At the r2SCAN+U level, FeCoF₄ (P2₁/c) shows a C46 of -23.9 GPa.